According to DFT (r2SCAN), the 121Sb Mössbauer spectrum of NbSnSb in Fddd has a Sb Mössbauer isomer shift with respect to InSb of -0.05 mm/s, a Sb Mössbauer quadrupole coupling constant e²qQ of 6.66 mm/s, a principal component of the electric field gradient at the antimony site of -15.2 ×10²¹ V/m² and an EFG asymmetry parameter η at the Sb site of 0.71.
At the hybrid DFT (HSE06) level, FeAmTeO6 in P-31c shows a size of the largest magnetic moment inside any americium atomic sphere of 5.46 μB, a size of the largest magnetic moment inside any iron atomic sphere of 4.04 μB and a size of the largest magnetic moment inside any oxygen atomic sphere of 0.11 μB.